Calculated properties

Within r2SCAN, In3 Mg1 (Pm3̄m) is found to have a DOS near EF (about ±0.2 eV) of 0.356 states/eV per atom.

Electron carriers in alpha-triphosphorus pentanitride (C2/c) was studied in HSE06 with spin–orbit coupling, where its Seebeck coefficient at 300 K and a carrier concentration of 1e+18 cm⁻³ equals -610 μV K⁻¹, its Seebeck coefficient at 300 K and a carrier concentration of 1e+19 cm⁻³ equals -412 μV K⁻¹ and its Seebeck coefficient at 300 K and a carrier concentration of 1e+20 cm⁻³ equals -221 μV K⁻¹.

P1 Sb1 Zn1 (P4₁) was studied in r2SCAN, where its shear modulus G equals 32 GPa and its elastic modulus (E) equals 80 GPa.

Within r2SCAN+rVV10, As1 La6 Sb3 Se2 (C2/m) is found to have a 4p-projected local density of states at the Fermi level per eV per selenium atom of 0.048.

ordered In₀.₂₅Ga₀.₇₅As₀.₂₅Sb₀.₇₅ (Cm) was studied in PBEsol, where its mean atomic volume equals 22.7 Å3/atom.

La4MnSi3O13 (P63) was studied in HSE06, where its calculated Eg (direct) equals 5.60 eV.

Within rev-vdW-DF2, skippenite (Bi2Se2Te) (R-3m) (at 3 GPa) is found to have a lowest zone-centre optic mode frequency (negative when imaginary) of 48.51 1/cm, a κl,avg (300 K) of 2.926 W m-1 K-1, a lattice thermal conductivity perpendicular to the c axis at 300 K of 3.091 W m-1 K-1, a c-axis κ_lat at 300 K of 2.596 W m-1 K-1 and a mean phonon thermal conductivity κph at 300 K, excluding phonon-isotope scattering of 2.952 W m-1 K-1. Experimentally, Bi2Se2Te (R-3m) has a thermal conductivity of 1.45 W/(m K) (n-type) and a thermal conductivity of 1.45 W/(m K) (total, n-type).

Within r2SCAN, La6RhIrIn2 (R-3) is found to have a La–Ir nearest-neighbor distance of 2.83 angstrom, a La–Rh nearest-neighbor distance of 2.83 angstrom and a La–In nearest-neighbor distance of 3.33 angstrom.